Simulation summary

SrZrTeO6 [P312, No. 149], 600 K by r2SCAN => phonon thermal conductivity along the a axis 3.0 W/m-K, κL,b 3.0 W/m-K, lattice part of the thermal conductivity along c 1.8 W/m-K
SnRuSbO6 [P42nm], at 300 K by r2SCAN => phonon thermal conductivity along the a axis 29 W/m-K, κL,b 29 W/m-K, lattice part of the thermal conductivity along c 38 W/m-K
Zr3Zn3N [Fd-3m], at 600 K by r2SCAN (remark: metallic, and in good metals electrons carry most of the heat; by r2SCAN, their part is 5.9 W/(m K) at 300 K; the lattice part leaves out scattering by electrons, so may be too high) => lattice component of thermal conductivity (κl) 3.1 W/m-K, monoisotopic lattice thermal conductivity 3.1 W/m-K, κph with boundary scattering for 100 nm grains 2.5 W/m-K, lattice contribution to the thermal diffusivity 1.2 mm²/s, ρc_v 2.56 MJ/(m³ K), heat-capacity-weighted anharmonic phonon linewidth as a percentage of frequency 1.2
fergusonite-type EuTaO4, 300 K by r2SCAN => phonon thermal conductivity along the a axis 6.3 W/m-K, κL,b 4.5 W/m-K, lattice part of the thermal conductivity along c 6.4 W/m-K
τ7-Fe2Al3Si3, 300 K by r2SCAN (remark: metallic, and in good metals electrons carry most of the heat; the lattice part leaves out scattering by electrons, so may be too high) => lattice component of thermal conductivity (κl) 2.5 W/m-K, monoisotopic lattice thermal conductivity 2.5 W/m-K, κph with boundary scattering for 100 nm grains 2.0 W/m-K, lattice contribution to the thermal diffusivity 0.92 mm²/s, ρc_v 2.70 MJ/(m³ K), heat-capacity-weighted anharmonic phonon linewidth as a percentage of frequency 2.6
aluminum vanadium chloride Al2VCl8 [C2/c, No. 15], 300 K by r2SCAN+U+rVV10 => lattice part of the thermal conductivity along c 1.6 W/m-K
strontium iron scandium oxide Sr2FeScO5 [Cmc2_1, No. 36], 600 K by r2SCAN+U => phonon thermal conductivity along the a axis 3.3 W/m-K, κL,b 1.9 W/m-K, lattice part of the thermal conductivity along c 1.8 W/m-K
Ti2VO4 [Fdd2], at 300 K by r2SCAN+U => lattice component of thermal conductivity (κl) 10 W/m-K, monoisotopic lattice thermal conductivity 10 W/m-K, κph with boundary scattering for 100 nm grains 6.6 W/m-K, lattice contribution to the thermal diffusivity 3.4 mm²/s, ρc_v 3.00 MJ/(m³ K), heat-capacity-weighted anharmonic phonon linewidth as a percentage of frequency 1.3
monoclinic double perovskite Sr2HoSbO6, 300 K by r2SCAN => lattice component of thermal conductivity (κl) 3.5 W/m-K, monoisotopic lattice thermal conductivity 3.5 W/m-K, κph with boundary scattering for 100 nm grains 2.5 W/m-K, lattice contribution to the thermal diffusivity 1.5 mm²/s, ρc_v 2.40 MJ/(m³ K), heat-capacity-weighted anharmonic phonon linewidth as a percentage of frequency 2.5
Ti-Ag compound Ti2Ag [I4/mmm, No. 139], 600 K by r2SCAN (remark: metallic, and in good metals electrons carry most of the heat; by r2SCAN, their part is 33 W/(m K) at 300 K; the lattice part leaves out scattering by electrons, so may be too high) => lattice component of thermal conductivity (κl) 4.5 W/m-K, monoisotopic lattice thermal conductivity 4.6 W/m-K, κph with boundary scattering for 100 nm grains 3.8 W/m-K, lattice contribution to the thermal diffusivity 1.9 mm²/s, ρc_v 2.38 MJ/(m³ K), heat-capacity-weighted anharmonic phonon linewidth as a percentage of frequency 3.0
Ca2CuAlO5 [Ima2], at 300 K by r2SCAN => phonon thermal conductivity along the a axis 3.4 W/m-K, κL,b 4.7 W/m-K, lattice part of the thermal conductivity along c 4.9 W/m-K
MgZrCl6 [P-31c], at 300 K by r2SCAN+rVV10 => phonon thermal conductivity along the a axis 2.3 W/m-K, κL,b 2.3 W/m-K, lattice part of the thermal conductivity along c 0.66 W/m-K
strontium calcium antimonide Sr2Ca3Sb4 [P2_1/c, No. 14], 300 K by r2SCAN+rVV10 => lattice component of thermal conductivity (κl) 0.86 W/m-K, monoisotopic lattice thermal conductivity 0.86 W/m-K, κph with boundary scattering for 100 nm grains 0.69 W/m-K, lattice contribution to the thermal diffusivity 0.68 mm²/s, ρc_v 1.26 MJ/(m³ K), heat-capacity-weighted anharmonic phonon linewidth as a percentage of frequency 2.2
Sr2FeAsO6 [Fm-3m, No. 225], 600 K by r2SCAN+U => lattice component of thermal conductivity (κl) 3.3 W/m-K, monoisotopic lattice thermal conductivity 3.3 W/m-K, κph with boundary scattering for 100 nm grains 3.1 W/m-K, lattice contribution to the thermal diffusivity 0.96 mm²/s, ρc_v 3.41 MJ/(m³ K), heat-capacity-weighted anharmonic phonon linewidth as a percentage of frequency 6.1
CuAlGeSe4 [I-4, No. 82], 300 K by r2SCAN => lattice component of thermal conductivity (κl) 7.0 W/m-K, monoisotopic lattice thermal conductivity 7.1 W/m-K, κph with boundary scattering for 100 nm grains 3.3 W/m-K, lattice contribution to the thermal diffusivity 4.3 mm²/s, ρc_v 1.64 MJ/(m³ K), heat-capacity-weighted anharmonic phonon linewidth as a percentage of frequency 1.4
Mg(VO)2(PO4)2 [C2/m, No. 12], 600 K by r2SCAN+U => lattice component of thermal conductivity (κl) 3.9 W/m-K, monoisotopic lattice thermal conductivity 3.9 W/m-K, κph with boundary scattering for 100 nm grains 3.3 W/m-K, lattice contribution to the thermal diffusivity 1.3 mm²/s, ρc_v 3.06 MJ/(m³ K), heat-capacity-weighted anharmonic phonon linewidth as a percentage of frequency 3.2
K2CdCr2O8·2H2O [P-1], at 300 K by r2SCAN => phonon thermal conductivity along the a axis 1.4 W/m-K, κL,b 1.5 W/m-K, lattice part of the thermal conductivity along c 1.3 W/m-K
GaAl3N4 [Pm], at 600 K by r2SCAN => phonon thermal conductivity along the a axis 48 W/m-K, κL,b 70 W/m-K, lattice part of the thermal conductivity along c 52 W/m-K
Ca4Al6O12S [I-43m, No. 217], 600 K by r2SCAN => lattice component of thermal conductivity (κl) 2.5 W/m-K, monoisotopic lattice thermal conductivity 2.7 W/m-K, κph with boundary scattering for 100 nm grains 2.1 W/m-K, lattice contribution to the thermal diffusivity 1.1 mm²/s, ρc_v 2.33 MJ/(m³ K)
copper chromium sulfide Cu3CrS4 [P-43m, No. 215], 300 K by r2SCAN (remark: metallic, and in good metals electrons carry most of the heat; the lattice part leaves out scattering by electrons, so may be too high) => lattice component of thermal conductivity (κl) 8.9 W/m-K, monoisotopic lattice thermal conductivity 9.0 W/m-K, κph with boundary scattering for 100 nm grains 3.5 W/m-K, lattice contribution to the thermal diffusivity 4.7 mm²/s, ρc_v 1.90 MJ/(m³ K), heat-capacity-weighted anharmonic phonon linewidth as a percentage of frequency 1.6
lutetium zirconium oxide Lu4Zr3O12 [P1, No. 1], 600 K by r2SCAN => lattice component of thermal conductivity (κl) 1.9 W/m-K, monoisotopic lattice thermal conductivity 1.9 W/m-K, κph with boundary scattering for 100 nm grains 1.6 W/m-K, lattice contribution to the thermal diffusivity 0.61 mm²/s, ρc_v 3.06 MJ/(m³ K), heat-capacity-weighted anharmonic phonon linewidth as a percentage of frequency 6.6
Zn3CrN4 [Pmn21], at 600 K by r2SCAN => lattice component of thermal conductivity (κl) 13 W/m-K, monoisotopic lattice thermal conductivity 13 W/m-K, κph with boundary scattering for 100 nm grains 5.9 W/m-K, lattice contribution to the thermal diffusivity 3.7 mm²/s, ρc_v 3.35 MJ/(m³ K), heat-capacity-weighted anharmonic phonon linewidth as a percentage of frequency 3.5
Ruddlesden–Popper Sr3Ru2O7 [Ccce, No. 68], 300 K by r2SCAN => phonon thermal conductivity along the a axis 1.7 W/m-K, κL,b 0.98 W/m-K, lattice part of the thermal conductivity along c 1.7 W/m-K
Cu2CdGeSe3S [Cm, No. 8], 300 K by r2SCAN => lattice component of thermal conductivity (κl) 4.0 W/m-K, monoisotopic lattice thermal conductivity 4.1 W/m-K, κph with boundary scattering for 100 nm grains 1.7 W/m-K, lattice contribution to the thermal diffusivity 2.3 mm²/s, ρc_v 1.76 MJ/(m³ K), heat-capacity-weighted anharmonic phonon linewidth as a percentage of frequency 3.6
AlSiSe3 [P-31m], at 300 K by r2SCAN+rVV10 => lattice component of thermal conductivity (κl) 7.8 W/m-K, monoisotopic lattice thermal conductivity 8.0 W/m-K, κph with boundary scattering for 100 nm grains 4.8 W/m-K, lattice contribution to the thermal diffusivity 4.8 mm²/s, ρc_v 1.63 MJ/(m³ K), heat-capacity-weighted anharmonic phonon linewidth as a percentage of frequency 1.9
ordered CaSe0.8S0.2 [Immm, No. 71], 300 K by r2SCAN+rVV10 => lattice component of thermal conductivity (κl) 11 W/m-K, monoisotopic lattice thermal conductivity 12 W/m-K, κph with boundary scattering for 100 nm grains 6.2 W/m-K, lattice contribution to the thermal diffusivity 7.3 mm²/s, ρc_v 1.56 MJ/(m³ K), heat-capacity-weighted anharmonic phonon linewidth as a percentage of frequency 0.81
ordered SrSe0.25S0.75 [P4/mmm, No. 123], 300 K by r2SCAN+rVV10 => phonon thermal conductivity along the a axis 9.9 W/m-K, κL,b 9.9 W/m-K, lattice part of the thermal conductivity along c 7.1 W/m-K
sodium neptunium oxide Na4NpO5 [I4/m, No. 87], 600 K by r2SCAN => lattice component of thermal conductivity (κl) 2.8 W/m-K, monoisotopic lattice thermal conductivity 2.8 W/m-K, κph with boundary scattering for 100 nm grains 2.2 W/m-K, lattice contribution to the thermal diffusivity 0.92 mm²/s, ρc_v 3.06 MJ/(m³ K), heat-capacity-weighted anharmonic phonon linewidth as a percentage of frequency 7.3
magnesium gallium telluride MgGa2Te4 [P-42m, No. 111], 600 K by r2SCAN+rVV10 => lattice component of thermal conductivity (κl) 2.6 W/m-K, monoisotopic lattice thermal conductivity 2.7 W/m-K, κph with boundary scattering for 100 nm grains 1.9 W/m-K, lattice contribution to the thermal diffusivity 2.0 mm²/s, ρc_v 1.29 MJ/(m³ K), heat-capacity-weighted anharmonic phonon linewidth as a percentage of frequency 2.0
lanthanum zinc indium sulfide LaZnInS3 [Pnma, No. 62], 300 K by r2SCAN => lattice component of thermal conductivity (κl) 0.68 W/m-K, monoisotopic lattice thermal conductivity 0.68 W/m-K, κph with boundary scattering for 100 nm grains 0.59 W/m-K, lattice contribution to the thermal diffusivity 0.42 mm²/s, ρc_v 1.61 MJ/(m³ K), heat-capacity-weighted anharmonic phonon linewidth as a percentage of frequency 5.8
magnesium chromium titanium sulfide Mg2Cr3TiS8 [R-3m, No. 166], 300 K by r2SCAN => lattice component of thermal conductivity (κl) 13 W/m-K, monoisotopic lattice thermal conductivity 13 W/m-K, κph with boundary scattering for 100 nm grains 6.2 W/m-K, lattice contribution to the thermal diffusivity 6.8 mm²/s, ρc_v 1.90 MJ/(m³ K), heat-capacity-weighted anharmonic phonon linewidth as a percentage of frequency 0.74
Zn3TeS2 [Cc, No. 9], 300 K by r2SCAN => lattice component of thermal conductivity (κl) 14 W/m-K, monoisotopic lattice thermal conductivity 14 W/m-K, κph with boundary scattering for 100 nm grains 4.9 W/m-K, lattice contribution to the thermal diffusivity 7.9 mm²/s, ρc_v 1.72 MJ/(m³ K), heat-capacity-weighted anharmonic phonon linewidth as a percentage of frequency 1.7